[r2SCAN meta-GGA] BaZn2GaSi in I4mm: worst-axis ρ0λ = 22.6 ×10⁻¹⁶ Ω m²
[r2SCAN meta-GGA] LaScSn in I4/mmm: worst-axis ρ0λ = 79.6 ×10⁻¹⁶ Ω m², transport spin polarization = 71 %
[r2SCAN meta-GGA] CuNiSrGe in R3m: worst-axis ρ0λ = 117 ×10⁻¹⁶ Ω m²
[r2SCAN meta-GGA] Ga4CuIr3Sr2 in P-4m2: worst-axis ρ0λ = 27.9 ×10⁻¹⁶ Ω m²
[r2SCAN meta-GGA] La2MnNi3As4 in P-4m2: worst-axis ρ0λ = 48.6 ×10⁻¹⁶ Ω m²
[r2SCAN meta-GGA] SnNi4As3 in Imm2: worst-axis ρ0λ = 13.8 ×10⁻¹⁶ Ω m²
[r2SCAN meta-GGA] Ag2Ba3Ge3 in Cmcm: worst-axis ρ0λ = 62.7 ×10⁻¹⁶ Ω m², transport spin polarization = -10 %
[r2SCAN meta-GGA] Ni2CoAs4 in C2/m: worst-axis ρ0λ = 27.4 ×10⁻¹⁶ Ω m²
[r2SCAN meta-GGA] FeRhIr3B3 in Pmmm: worst-axis ρ0λ = 547 ×10⁻¹⁶ Ω m²
[r2SCAN meta-GGA] RhNiCaAs2 in I-4m2: worst-axis ρ0λ = 13.4 ×10⁻¹⁶ Ω m²
[r2SCAN meta-GGA] AlAg in P-6m2: worst-axis ρ0λ = 13.8 ×10⁻¹⁶ Ω m²
[r2SCAN meta-GGA] Zn3Cu5 in Cmmm: worst-axis ρ0λ = 7.56 ×10⁻¹⁶ Ω m²